crystal & symmetry & theory & result \\
\hline
Ca2LaAgF8 & I4/mmm & PET-MAD-S 1.6 (machine-learned potential) & unit cell volume 349.5 Å³; number of formula units Z 2; volume per atom 14.56 Å³ \\
La7GeP5 & C2/m & r2SCAN+rVV10 & cell volume 1557 Å³; number of atoms in the cell 52 \\